First-principles data

Task: estimate the r2SCAN+rVV10 shifted to the HSE06 gap result for antiperovskite Sr₃PN in Pm-3m, no. 221.
Answer: direct optical absorption coefficient α at λ = 589 nm 2.9 per μm and limiting efficiency of a 0.5-micrometre-thick solar cell based on the direct absorption spectrum 24.4 %

Task: estimate the r2SCAN shifted to the HSE06 gap result for CuCr₄VSe₈ in F-43m, no. 216.
Answer: direct optical absorption coefficient α at λ = 589 nm 21 per μm and limiting efficiency of a 0.5-micrometre-thick solar cell based on the direct absorption spectrum 21.3 %

Task: estimate the r2SCAN+rVV10 shifted to the HSE06 gap result for Rb₂LiYbCl₆ in Fm-3m, no. 225.
Answer: direct optical absorption coefficient α at λ = 589 nm 0.00 per μm and limiting efficiency of a 0.5-micrometre-thick solar cell based on the direct absorption spectrum 1.0 %

Q: What does r2SCAN+rVV10 shifted to the HSE06 gap give for BaPo in Fm-3m?
A: The direct optical absorption coefficient α at λ = 589 nm is 0.00 per μm and the limiting efficiency of a 0.5-micrometre-thick solar cell based on the direct absorption spectrum is 9.1 %.

Q: What does r2SCAN shifted to the HSE06 gap give for Ba₂NdRuO₆ in Fm-3m, no. 225?
A: The direct optical absorption coefficient α at λ = 589 nm is 0.00 per μm and the limiting efficiency of a 0.5-micrometre-thick solar cell based on the direct absorption spectrum is 5.1 %.